Computed values

r²SCAN predicts that orthorhombic LaMg10Ag2 (#69) has a theoretical energy gap of 0.0 eV.
AM05 gives MoMn2Al (Fm-3m) a V/N of 12 Å3/atom.
r²SCAN predicts that tetragonal La5Ag2Sn (#140) has a magnetization of 0.053 T and a spin polarization at E_F of -2 %.
rVV10 predicts that rhombohedral CrSiTe3 (#148) (+2.4% [1-100] uniaxial strain) has a V/N of 29 Å3/atom.
r2SCAN with spin–orbit coupling gives tetragonal AgIn2PSe2 (#119) (remark: The undoped crystal's own electrons and holes change the coefficient by 10 μV/K or more up to 10¹⁹ per cm³ at 600 K and up to 10¹⁹ at 900 K, and the second set's often at heavier doping and lower temperature too. Those values, of which some even have their sign reversed, hang on the gap, and on giving electrons and holes the same relaxation time. r2SCAN usually makes a gap too narrow. HSE06 gives these bands a gap of 0.81 eV) an equilibrium electron-hole pair density of the undoped crystal at 300 K of 4.7e+15 cm^-3, an equilibrium electron-hole pair density of the undoped crystal at 600 K of 4.6e+17 cm^-3 and an equilibrium electron-hole pair density of the undoped crystal at 900 K of 3e+18 cm^-3.
r²SCAN predicts that cubic TaRuCoZn (#216) has a V/N of 14 Å3/atom.
r²SCAN gives monoclinic V2Mn2Ga (#6) a highest spin moment in any atom-centred sphere of 3.07 μB.
PET-OMat-S (machine-learned potential) predicts that niobium at the vanadium position (Nb_V) (8-fold site) in rhombohedral V3Mn4Si (#166) (1/12 substitution) has a substitution energy E_sub of 0.8 eV.
HSE06 predicts that RbAlTe2 (I4/mcm) has a theoretical energy gap of 2.6 eV.
r²SCAN gives rhombohedral Ba2Pt6BAs (#166) an average interband ε₂ between 800 and 2500 nm of 34.
r²SCAN gives a neutral missing copper atom (v_Cu) in orthorhombic Pd5Au2Cu (#55) (32 atoms per supercell) an average outward displacement of the defect's nearest neighbors of -0.011 Å and a maximum atomic displacement in the host lattice of 0.072 Å.
HSE06 predicts that orthorhombic ZnGaAlAs2S (#44) has a ΔH_f of -0.6 eV per atom.